Simulation summary

B3 CaSe / r²SCAN-L / unit cell volume (Z = 4): 278.7 Å³
B20 PtAl (space group P213) / DFT (PBEsol) / unit cell volume: 115.4 Å³ / number of atoms in the cell: 8